Calculated properties

AgCNTe (Pnnm) by r²SCAN => lowest optical phonon at the zone centre (negative if imaginary) 12.98 cm⁻¹
Ba$_3$Sn$_2$VO$_9$ (C2/m) by r2SCAN+U => energy above hull 60 meV/atom, density 6.91 g/cm³, formation energy with spin-orbit coupling -2.644 eV/atom
SmTi$_2$AlN (P4/mmm), at 1.5 GPa by GGA-PBEsol => density of states within about 0.2 eV of the Fermi level 1.834 states/eV per atom, spin polarisation near the Fermi level 58.52 %, largest spin moment on one atom 5.262 μB
Sc$_3$PtAuIn$_3$ (P-6) by r²SCAN => bulk modulus 94 GPa
NiS$_2$O$_6$F$_2$ (P-3), evaluated at temperature T = 300 K by r2SCAN+U+rVV10 => median speed (heat carriers along the worst direction) 1.3 km/s
La3SnO6 (R-3), holes by HSE06 with spin–orbit coupling (remark: The holes are so heavy that they may hop rather than move in bands, which the calculation assumes) => highest power factor over relaxation time (300 K) 5.0 ×10¹⁰ W/(m K² s), highest power factor over relaxation time (600 K) 3.8 ×10¹⁰ W/(m K² s), highest power factor over relaxation time (900 K) 2.8 ×10¹⁰ W/(m K² s)
CsK$_4$CuAs$_2$ (P6$_3$/mmc) by HSE => calculated least direct gap 1.13 eV, calculated band gap with spin-orbit coupling 1.08 eV
hexagonal ZrPt$_3$, CB electrons by HSE06 with spin–orbit coupling => Seebeck coefficient at 900 K (doping 1e+18 per cm³) 2 μV/K, Seebeck coefficient at 900 K (doping 1e+19 per cm³) 2 μV/K, Seebeck coefficient at 900 K (doping 1e+20 per cm³) 1 μV/K, Seebeck coefficient at 900 K (doping 1e+21 per cm³) -3 μV/K
Cd$_2$SbAsS$_4$Br$_2$ (Cm) by DFT-LDA => volume 23 Å³ per atom
MnFe (P4/nmm) by r²SCAN => field gradient Vzz (Mn) 0.02 ×10²¹ V/m², field gradient Vzz (Fe) -0.45 ×10²¹ V/m², field gradient's asymmetry (Fe) 0.00
gallium(II) sulfide (R-3m), Co$_{\mathrm{S}}$ defect, 1 in every 14 substituted by PBEsol+SOC => net spin moment of the cell 0.998 μB, largest spin moment on one atom 1.198 μB, largest orbital moment on one atom, in size 0.801 μB
PtZnSn (F-43m) by r²SCAN => shear modulus 25.5 GPa, Young's modulus 71.6 GPa, Poisson ratio 0.40, density 10.8 g/cm³, hydrostatic bulk modulus 122 GPa, universal anisotropy index 0.30
Sr$_2$BiTaO$_6$ (C2/m) by r²SCAN => elastic constant (C46) -14.1 GPa
TiMn$_2$ (P6$_3$/mmc) by r²SCAN => permittivity at 633 nm (ε1) 2.4, permittivity at 633 nm (ε2) 27
pyrochlore praseodymium stannate, evaluated at temperature T = 600 K by r²SCAN => median free path (heat carriers) 46 nm, median speed (heat carriers) 3.4 km/s, median lifetime (heat carriers) 9.9 ps
C$_{16}$H$_{13}$ClN$_2$O$_3$ (Cc) by r2SCAN+rVV10 => mean electron mass 3.10 electron masses
C6H3N2SBr (P-1), S vacancy, in equilibrium with the phases into which the crystal would decompose by r2SCAN+rVV10 with HSE06 band edges => formation energy with Fermi level in mid gap 2.61 eV
K2NaOI (P4/mmm) by r2SCAN+rVV10 => mean Bader basin volume (K) 20.9 Å³, mean Bader basin volume (Na) 11.3 Å³, mean Bader basin volume (O) 23.6 Å³, mean Bader basin volume (I) 54.5 Å³
diamond cubic silicon, Cl$_{\mathrm{i}}$ defect, at the allowed chemical potentials that minimize its formation energy by r2SCAN with HSE06 band edges => formation energy with Fermi level in mid gap 3.70 eV
Sc$_6$NiCu$_5$ (Cmmm) by r²SCAN => mean Bader charge (Sc) 1.49 e, mean Bader charge (Ni) -1.68 e, mean Bader charge (Cu) -1.45 e
Rb2PrGdO4 (P-3m1) by r²SCAN => electron density of states mass 1.7 m_e, effective density of conduction states at 300 K 5.6e+19 per cm³, distance to the next conduction band of its spin 0.02 eV, hole mass 7.0 m_e, hole density of states mass 8.2 m_e, effective density of valence states at 300 K 5.9e+20 per cm³
CrCoAl (I4mm) by GGA-PBEsol => density of states within about 0.4 eV of the Fermi level 0.923 states/eV per atom
SrNdAgSe2S (Cmcm) by r2SCAN+rVV10 shifted to the HSE06 gap => refractive index at 589 nm (along a) 2.83, refractive index at 589 nm (along b) 2.79, refractive index at 589 nm (along c) 2.73
RbCd(SO$_4$)$_2$ (P-3) by HSE => calculated band gap 0.0 eV